Calculations on FeTaO$_{4}$ in F222 with r2SCAN yield a cell volume (24 atoms) of 295.1 Å³ and a volume per atom of 12.30 Å³. Calculations on Pd$_{7}$P$_{2}$Te in I4/mmm with r2SCAN yield a cell volume V (20 atoms) of 318.6 Å³. With optB88-vdW, we obtain for Li$_{5}$AgO$_{2}$S in P4/mmm a unit cell volume of 122.5 Å³ and a number of atoms in the cell of 9. With LDA, we obtain for V$_{6}$CuAu in Pm$\bar{3}$ (remark: doubtful) a cell volume V (8 atoms) of 103.6 Å³. Calculations on CdHgZn$_{2}$S$_{4}$ in Cm with PBE yield a conventional cell volume of 371.7 Å³ and a number of atoms in the cell of 16. With r2SCAN, we obtain for Ba$_{8}$Pt$_{3}$ in R$\bar{3}$ a volume of the conventional unit cell (hexagonal axes, Z = 3) of 1496 Å³ and a volume per atom of 45.32 Å³. Calculations on SnSiO$_{4}$ in Cmmm with CHGNet 0.3.0 (machine-learned potential) yield a unit-cell volume (12 atoms) of 121.8 Å³. With r²SCAN+rVV10, we obtain for RbCdInBi$_{2}$ in P2/m a cell volume V (10 atoms) of 361.2 Å³.